Computed values

At the LDA level, Cd2SnSe2Te in I4/mmm shows a conventional cell volume of 295.6 Å³ and a number of atoms in the cell of 12.